{"formula": "CaCuScTe₃", "sg": "P2₁/m", "xc": "r²SCAN+rVV10", "elastic stiffness constant C11 [GPa]": 56.0, "elastic stiffness constant C12 [GPa]": 24.9, "elastic stiffness constant C13 [GPa]": 42.7, "elastic stiffness constant C22 [GPa]": 104, "elastic stiffness constant C23 [GPa]": 30.0, "elastic stiffness constant C33 [GPa]": 57.1}
{"formula": "CeAsS", "sg": "Pnma", "xc": "r2SCAN meta-GGA", "elastic stiffness constant C44 [GPa]": 65.7, "elastic stiffness constant C55 [GPa]": 41.3, "elastic stiffness constant C66 [GPa]": 41.7}
{"formula": "PbAlO(BO3)", "sg": "Pnma", "xc": "r2SCAN meta-GGA", "elastic stiffness constant C44 [GPa]": 92.2, "elastic stiffness constant C55 [GPa]": 78.5, "elastic stiffness constant C66 [GPa]": 61.6}
{"formula": "Ti4Rh3Cu4", "sg": "Immm", "xc": "r2SCAN meta-GGA", "elastic stiffness constant C44 [GPa]": 75.2, "elastic stiffness constant C55 [GPa]": 54.1, "elastic stiffness constant C66 [GPa]": 113}
{"formula": "LaAgAu", "sg": "Pmma", "xc": "r2SCAN meta-GGA", "elastic stiffness constant C44 [GPa]": 16.4, "elastic stiffness constant C55 [GPa]": 11.7, "elastic stiffness constant C66 [GPa]": 21.1}
{"formula": "Mn₇F₁₆", "sg": "R3̄", "xc": "r²SCAN+U", "elastic stiffness constant C15 [GPa]": 6.0}
{"formula": "Sr3Pd4Ga2", "sg": "C2/m", "xc": "r2SCAN meta-GGA", "elastic stiffness constant C11 [GPa]": 82.8, "elastic stiffness constant C12 [GPa]": 42.0, "elastic stiffness constant C13 [GPa]": 40.5, "elastic stiffness constant C22 [GPa]": 120, "elastic stiffness constant C23 [GPa]": 54.8, "elastic stiffness constant C33 [GPa]": 93.9}
{"formula": "LuPdAs", "sg": "P6̄2m", "xc": "r2SCAN meta-GGA", "elastic stiffness constant C11 [GPa]": 175, "elastic stiffness constant C12 [GPa]": 87.0, "elastic stiffness constant C13 [GPa]": 88.5, "elastic stiffness constant C33 [GPa]": 193, "elastic stiffness constant C44 [GPa]": 62.5}
{"formula": "YAu₂Si", "sg": "Pnma", "xc": "r2SCAN meta-GGA", "elastic stiffness constant C11 [GPa]": 172, "elastic stiffness constant C12 [GPa]": 98.6, "elastic stiffness constant C13 [GPa]": 88.3, "elastic stiffness constant C22 [GPa]": 190, "elastic stiffness constant C23 [GPa]": 79.5, "elastic stiffness constant C33 [GPa]": 197}
{"formula": "C₈H₅NO₂", "sg": "P1̄", "xc": "r²SCAN+rVV10", "elastic stiffness constant C11 [GPa]": 19.1, "elastic stiffness constant C12 [GPa]": 9.3, "elastic stiffness constant C13 [GPa]": 13.0, "elastic stiffness constant C22 [GPa]": 32.4, "elastic stiffness constant C23 [GPa]": 16.6, "elastic stiffness constant C33 [GPa]": 33.5}
{"formula": "Ta₂NbMn₉", "sg": "P1", "xc": "r2SCAN meta-GGA", "elastic stiffness constant C44 [GPa]": 87.9, "elastic stiffness constant C55 [GPa]": 83.8, "elastic stiffness constant C66 [GPa]": 108, "elastic stiffness constant C14 [GPa]": 1.4, "elastic stiffness constant C15 [GPa]": -0.6, "elastic stiffness constant C16 [GPa]": -1.1}
{"formula": "La₆Si₂AsTe₃", "sg": "C2/m", "xc": "r²SCAN+rVV10", "elastic stiffness constant C44 [GPa]": 62.5, "elastic stiffness constant C55 [GPa]": 30.6, "elastic stiffness constant C66 [GPa]": 25.0, "elastic stiffness constant C15 [GPa]": 17.4, "elastic stiffness constant C25 [GPa]": -9.2, "elastic stiffness constant C35 [GPa]": -7.5}